First-principles data

compound	symmetry	theory	result
tetragonal ZnCo4Ge6	I-42m, #121	DFT-r2SCAN	permittivity at 633 nm (ε1) 13; permittivity at 633 nm (ε2) 15
monoclinic InZr4N	P2/m, #10	DFT-r2SCAN	permittivity at 633 nm (ε2) 19
hexagonal PbAl5Ba5	P-6m2, #187	DFT-r2SCAN	permittivity at 633 nm (ε1) 1.8; permittivity at 633 nm (ε2) 20
monoclinic InPd6Ba2Ge	C2/m, #12	DFT-r2SCAN	permittivity at 633 nm (ε1) 3.4; permittivity at 633 nm (ε2) 18
monoclinic Pt6RhTa2	C2/m, #12	DFT-r2SCAN	permittivity at 633 nm (ε1) 0.92; permittivity at 633 nm (ε2) 28
La2Pd3ZnSi4	P-4m2	DFT-r2SCAN	permittivity at 633 nm (ε1) 2.4; permittivity at 633 nm (ε2) 16
tetragonal InZr2HfB	P4/mmm, #123	DFT-r2SCAN	permittivity at 633 nm (ε1) 16; permittivity at 633 nm (ε2) 18
orthorhombic Ga5Au3Sr2	Ibam, #72	DFT-r2SCAN	permittivity at 633 nm (ε1) -11; permittivity at 633 nm (ε2) 19
tetragonal Ni2HfSi2	I4/mmm, #139	DFT-r2SCAN	permittivity at 633 nm (ε1) 4.7; permittivity at 633 nm (ε2) 13
orthorhombic RhYbGe	Pnma, #62	DFT-r2SCAN	permittivity at 633 nm (ε1) -1.7; permittivity at 633 nm (ε2) 15
SrCo2Ga	R-3m	DFT-r2SCAN	permittivity at 633 nm (ε1) -1.8; permittivity at 633 nm (ε2) 13
monoclinic Sn3In2Sr	C2/c, #15	DFT-r2SCAN	permittivity at 633 nm (ε1) -20; permittivity at 633 nm (ε2) 26